First-principles data

Formula; Symmetry; System; Functional; Remark; Result
Ga₃CuSc₃Ge₂; P6̄2m, #189; -; r²SCAN; -; "plasma frequency 3.67 eV; rms Fermi velocity ⟨v_F²⟩^(1/2) 4.82 ×10⁵ m/s; figure of merit ρ_0λ 18.1 ×10⁻¹⁶ Ω m²; minimum plasma energy ħω_p 3.30 eV; maximum plasma frequency 3.84 eV; resistivity × MFP along the best axis 16.5 ×10⁻¹⁶ Ω m²"
RuZnCuO₄; Imma, #74; -; r²SCAN; -; "magnetization 0.15 T; degree of spin polarisation at the Fermi energy -100 %"
SnGaInMg; F4̄3m, #216; -; r²SCAN; -; "unscreened Drude ħω_p 7.07 eV; ħω of the lowest plasmon 12.36 eV; plasmonic FOM (−Re ε/Im ε) at 633 nm 2.5; solar absorptance of an opaque sample 11 %; luminous transmittance of a 10 nm thick film 11 %; interband ε_2 averaged over 800–2500 nm 151"
CoZnMg₆O₈; P4/mmm, #123; 300 K; r²SCAN+U; -; "frequency below which phonons contribute 50% of κ_L in 100 nm grains 213 1/cm; frequency below which phonons contribute 90% of κ_L in 100 nm grains 407 1/cm"
double perovskite MnNiBi₂O₆; P2₁/c, #14; -; r²SCAN+U; -; "electron DOS effective mass 0.51 m_0; N_C (300 K) 9.2e+18 cm^-3; separation between the lowest conduction band and the next one of the same spin 0.00 eV; ΔE from CBM to opposite-spin CBM 1.16 eV; effective mass of a hole (m*_h) 1.5 m_0; hole density-of-states effective mass 2.4 m_0"
SmLaSiO₅; P1̄, #2; -; r²SCAN; 4f moments left out; magnetic moment per atom 0.0 μ_B/atom
Al₂Rh₂CoFeTi₂; P4̄m2, #115; -; r²SCAN; -; "d ln μ/d ln V of the magnetic moment μ 1.41; bulk modulus B 201 GPa"
tetragonal CaO₂ (001) with a hexagonal BN (0001) overlayer; -; -; r²SCAN+rVV10 with HSE06 band edges; -; "valence band offset E_v(BN) − E_v(CaO₂) -0.0870 eV; conduction band offset E_c(BN) − E_c(CaO₂) 0.320 eV"
InYSeS; R3m, #160; 300 K; r²SCAN+rVV10; -; "frequency below which phonons contribute 50% of κ_L in 100 nm grains 67 1/cm; frequency below which phonons contribute 90% of κ_L in 100 nm grains 228 1/cm"
Nb3SiC; Cmcm; -; r²SCAN; -; E_form -0.7 eV/atom
CuCeNa₂Cl₈; P1̄, #2; -; r²SCAN+rVV10; -; E_form -1.8 eV/atom
YRu2RhGa4; R-3m; -; r²SCAN; -; "4s-projected electron count per Ga site in the occupied bands 1.0; barycentre of the filled part of the Ga 4s band referenced to the Fermi energy -7.13 eV; 4p-projected electron count per Ga site in the occupied bands 2.0; barycentre of the filled part of the Ga 4p band referenced to the Fermi energy -3.58 eV"
InBiAg₂S₄; Pmn2₁, #31; 300 K; r²SCAN+rVV10; -; "lattice thermal conductivity along the a axis 0.68 W/(m·K); b-direction phonon thermal conductivity k_ph 0.33 W/(m·K); lattice thermal conductivity κ_l in the c direction 0.44 W/(m·K)"
ZnIrNiTa; F4̄3m, #216; -; r²SCAN; -; absolute value of the spin moment μ_S at the Ni site (SOC included) 0.67 Bohr magnetons
Mg₂Cs₂PAs; P4mm, #99; -; PET-MAD-S 1.6 (machine-learned potential); -; "minimum optical phonon frequency ω_min at the Γ point (imaginary modes negative) 59.60 1/cm; mean κ_lat (T = 300 K) 2.206 W/(m·K); lattice thermal conductivity perpendicular to the c axis at 300 K 2.872 W/(m·K); c-axis phonon thermal conductivity κ_ph at T = 300 K 0.875 W/(m·K); mean phonon thermal conductivity κ_ph at 300 K, excluding phonon-isotope scattering 2.229 W/(m·K)"
PdLaKO₃; C2/m, #12; 300 K; r²SCAN; -; "lattice thermal conductivity κ_L 3.9 W/(m·K); isotopically pure lattice thermal conductivity 3.9 W/(m·K); lattice thermal conductivity at a crystallite size of 100 nm 2.6 W/(m·K); lattice thermal diffusivity (D_lat) 1.7 mm²/s; volumetric heat capacity at constant volume 2.22 MJ/(m³ K); anharmonic linewidth/frequency (heat-capacity-weighted, %) 4.3"
CrAgF₆; P1̄, #2; -; r²SCAN+U; -; magnetic moment per atom 0.1 μ_B/atom
CsMg2Zn2P3; Pmmm; -; r²SCAN; -; "Pugh's ductility index (B/G) 1.49; longitudinal speed of sound 4.43 km s⁻¹; transverse speed of sound 2.64 km s⁻¹; average speed of sound 2.92 km s⁻¹; Θ_D 305 K; minimum phonon thermal conductivity 0.66 W/(m·K)"
SrCa8As6; R-3; Sr on Ca's site, site 6c at 0 0 0.33, in the growth that favours it most; r²SCAN+rVV10 with HSE06 band edges; -; formation energy at the VBM for charge state 0 -0.08 eV
RuNi₃MgLi₃O₈; P2, #3; -; r²SCAN+U; -; compression modulus 140 GPa
AgXeF9; I4/m; -; r²SCAN+rVV10; -; "average partial charge on silver by Bader partitioning 1.55 e; average partial charge on xenon by Bader partitioning 3.40 e; average partial charge on fluorine by Bader partitioning -0.55 e"
Pb₄SSe₂Te; R3m, #160; -; LDA; -; mean atomic volume 28 Å3/atom
Lu₂CaO₄; Cmcm, #63; -; GGA-PBEsol; -; "minimum optical phonon frequency ω_min at the Γ point (imaginary modes negative) 34.24 1/cm; average high-frequency dielectric constant 4.350; mean κ_lat (T = 300 K) 6.138 W/(m·K); mean phonon thermal conductivity κ_ph at 300 K, excluding phonon-isotope scattering 6.152 W/(m·K); polarization-averaged long-wavelength refractive index 2.086"
Nb₂NdCsO₇; Pmc2₁, #26; -; r²SCAN shifted to the HSE06 gap; 4f levels left out; "direct absorption edge (α = 1 μm⁻¹) 4.24 eV; calculated absorption onset relative to the band gap 0.17 eV; direct absorption edge (α = 10 μm⁻¹) 5.23 eV; direct absorption coefficient at 589 nm 0.00 per μm; ideal solar cell efficiency for a 0.5 μm thick absorber with direct absorption only 0.0 %"